Task: estimate the DFT (PBE) result for Fe1 I1 Sb1 in Pmn21.
Answer: cell volume V 139.1 Å³, number of formula units Z 2 and volume per atom 23.18 Å³

Q: What does r2SCAN meta-GGA give for B1 Rh3 Zr1 in Pm-3m?
A: The cell volume V is 69.45 Å³ and the number of atoms in the cell is 5.

Task: estimate the DFT (PBEsol) result for Ag1 Au1 Te1 in C2/m.
Answer: unit-cell volume 277.1 Å³ and number of formula units Z 4

Q: What does DFT (PBEsol) give for Sr6TiMnSn2O14 in Amm2?
A: The unit cell volume (Z = 2) is 634.4 Å³ and the volume per atom is 13.22 Å³.

Task: estimate the r2SCAN meta-GGA result for C2 Pb1 Th3 in P63/mmc.
Answer: unit cell volume 284.6 Å³, number of atoms in the cell 12 and volume per atom 23.72 Å³

Q: What does DFT (PBE) give for HgZnTe2 in P-4m2?
A: The unit-cell volume (4 atoms) is 132.1 Å³ and the volume per atom is 33.03 Å³.

Task: estimate the r2SCAN meta-GGA result for Fe5Ni3 in Cmmm.
Answer: volume of the conventional unit cell 183.0 Å³ and number of formula units Z 2

Task: estimate the r2SCAN+U result for Cl6 Co1 Rb2 in Fm-3m.
Answer: unit cell volume 948.6 Å³ and number of formula units Z 4